Calculated properties

rhombohedral Mg₃Rh₄Al [#166] by DFT-r2SCAN => single-crystal elastic constant C11 255 GPa, single-crystal elastic constant C12 97.7 GPa, single-crystal elastic constant C13 90.4 GPa, single-crystal elastic constant C33 262 GPa, single-crystal elastic constant C44 74.3 GPa, single-crystal elastic constant C14 -6.7 GPa
Ag2HgSnSe4 [Pmn21], electrons by r2SCAN+SOC (remark: The undoped crystal's own electrons and holes change the coefficient by 10 μV/K or more up to 10¹⁸ per cm³ at 300 K, up to 10¹⁹ at 600 K and up to 10¹⁹ at 900 K, and the second set's often at heavier doping and lower temperature too. Those values hang on the gap, and on giving electrons and holes the same relaxation time. r2SCAN usually makes a gap too narrow. HSE06 gives these bands a gap of 0.41 eV) => thermoelectric power (TEP) at 900 K with doping of 1e+18 per cubic centimetre -61 μV/K, thermoelectric power (TEP) at 900 K with doping of 1e+19 per cubic centimetre -79 μV/K